[optB86b-vdW] Li2MoO3(TeO3) in P21/c: cell volume (Z = 4) = 486.0 Å³